Simulation summary

## Pa5Hf (space group C2/m)
r2SCAN with the coupling to phonons results
linear specific heat coefficient at the r2SCAN level: 39.83 mJ/(mol K²)

## CaN2Sn2Sr2 (space group P21/m)
r2SCAN with the coupling to phonons results
linear specific heat coefficient at the r2SCAN level: 3.79 mJ/(mol K²)